DFT results

Q: What does PBEsol give for WSiC2 (P3m1)?
A: The bulk modulus is 235 GPa.

Task: estimate the PBE result for YAlN2 (P-6m2).
Answer: bulk modulus 143 GPa